First-principles data

Q: What does LDA give for Cd$_3$ZnS$_3$Te (space group P3m1, No. 156)?
A: The unit cell volume is 199.9 Å³ and the number of formula units Z is 1.

Q: What does PBE give for YTaGe$_2$ (space group Pmc2$_1$, No. 26)?
A: The unit cell volume is 154.4 Å³, the number of atoms in the cell is 8 and the volume per atom is 19.31 Å³.